First-principles data

| compound | symmetry | system | theory | remark | result |
|---|---|---|---|---|---|
| Si0.43Se0.57 glass | - | - | r2SCAN+rVV10 | a learned potential made the glass | ρ 3.22 g/cm3 |
| RhFe3 | #123 | (212) surface plane | r2SCAN | - | specific surface energy 2.63 J/m2 |
| ordered YMg0.5Zn1.5 | #164 | - | r2SCAN | - | closest Mg–Zn contact distance 2.93 Å; closest Y–Zn contact distance 2.93 Å |
| silicon-nitrogen glass (42.9 at.% Si and 57.1 at.% N) | - | Si-site Ir (IrSi), mean over sites | HSE06 | this method failed its lab check in oxides; a learned potential made the glass | E(2-/3-) - E_VBM 3.27 eV; E_CBM - E(2-/3-) 0.94 eV; E(-/3-) - E_VBM 3.09 eV; E_CBM - E(-/3-) 1.12 eV |